DFT results

When C4H4ClN3 (space group Cmce) is calculated with r2SCAN+rVV10, the volume of the conventional unit cell is 993.6 Å³, the number of formula units Z is 8 and the volume per atom is 10.35 Å³.
When orthorhombic SnCdZn2O4 (space group Imm2) is calculated with r2SCAN meta-GGA, the volume of the conventional unit cell (Z = 2) is 258.3 Å³.
We ran r2SCAN meta-GGA on cubic Zn2CoNb (space group F-43m) and found that its volume of the conventional unit cell (Z = 4) is 218.2 Å³ and its volume per atom is 13.64 Å³.
We ran DFT-LDA on β-GaInO3 and found that its volume of the conventional unit cell is 226.7 Å³ and its number of formula units Z is 4.
We ran HSE06+D3 on rhombohedral Te2As2Se (space group R-3m) and found that its volume of the conventional unit cell (hexagonal axes, 15 atoms) is 389.4 Å³ and its volume per atom is 25.96 Å³.
We ran r2SCAN meta-GGA on monoclinic In2CdGeSb3As (space group Cm) and found that its volume of the conventional unit cell (Z = 2) is 506.9 Å³.
When trigonal Ta2SrBa3O9 (space group P-3m1) is calculated with SevenNet-0 (machine-learned potential), the volume of the conventional unit cell (15 atoms) is 241.3 Å³ and the volume per atom is 16.09 Å³.
When cubic Al2CoRu (space group Fm-3m) is calculated with GGA-PBEsol, the volume of the conventional unit cell is 197.6 Å³, the number of formula units Z is 4 and the volume per atom is 12.35 Å³.
We ran r2SCAN+rVV10 on triclinic C12H8O14Sr2 (space group P-1) and found that its volume of the conventional unit cell (Z = 1) is 386.6 Å³.
We ran r2SCAN meta-GGA on tetragonal MoNbO5 (space group I4mm) (remark: doubtful) and found that its volume of the conventional unit cell is 254.8 Å³ and its number of formula units Z is 2.
When monoclinic Ga3GeO6 (space group Cm) is calculated with r2SCAN meta-GGA, the volume of the conventional unit cell is 218.6 Å³ and the number of formula units Z is 2.
When B3N2Sb (space group P-6m2) is calculated with rev-vdW-DF2, the volume of the conventional unit cell (12 atoms) is 172.0 Å³ and the volume per atom is 14.33 Å³.
When trigonal Os2BaO6 (space group P-31m) is calculated with r2SCAN meta-GGA, the volume of the conventional unit cell is 137.2 Å³ and the number of atoms in the cell is 9.
When rhombohedral Cr3TiO6 (space group R3) is calculated with PET-OMat-S (machine-learned potential), the volume of the conventional unit cell (hexagonal axes) is 315.9 Å³ and the number of formula units Z is 3.
When cubic Nb4Li3NaO12 (space group Im-3m) is calculated with GGA-PBEsol, the volume of the conventional unit cell is 485.0 Å³ and the number of formula units Z is 2.
We ran HSE06 hybrid DFT on rhombohedral Ge2OS (space group R-3) and found that its volume of the conventional unit cell (hexagonal axes) is 1711 Å³ and its number of atoms in the cell is 72.
When orthorhombic Ir6K3Ge5Si (space group Imm2) is calculated with r2SCAN meta-GGA, the volume of the conventional unit cell is 590.7 Å³ and the number of atoms in the cell is 30.
We ran DFT-LDA on MgCNi3 (space group Pm-3m) and found that its volume of the conventional unit cell is 52.20 Å³ and its number of formula units Z is 1.
We ran PET-OMAD-S (machine-learned potential) on trigonal V2Li2MgBaO8 (space group P-3) and found that its volume of the conventional unit cell (Z = 1) is 168.3 Å³.
When orthorhombic Al4SrBaTe4Se4 (space group C222) is calculated with MACE-MPA-0 (machine-learned potential), the volume of the conventional unit cell is 917.6 Å³ and the number of formula units Z is 2.
When monoclinic BiRhSr (space group P21/c) is calculated with r2SCAN+rVV10, the volume of the conventional unit cell is 325.7 Å³ and the number of formula units Z is 4.
When Ho2OCl3 (space group C2/m) is calculated with r2SCAN+rVV10, the volume of the conventional unit cell (24 atoms) is 508.1 Å³.
We ran r2SCAN+U on YMnTeO6 (space group C2/c) and found that its volume of the conventional unit cell (Z = 4) is 448.2 Å³ and its volume per atom is 12.45 Å³.
We ran vdW-DF on rhombohedral ordered Cs0.5K0.5H (space group R3m) and found that its volume of the conventional unit cell (hexagonal axes, 12 atoms) is 346.0 Å³ and its volume per atom is 28.83 Å³.